PdZn [Pmmn] was studied in DFT-PBEsol, where its unit cell volume equals 56.15 Å³, its number of atoms in the cell equals 4 and its volume per atom equals 14.04 Å³. Within SevenNet-0+D3(BJ) (machine-learned potential), K2SrZn2S4 [C2/m] is found to have a unit cell volume (18 atoms) of 442.0 Å³ and a volume per atom of 24.55 Å³.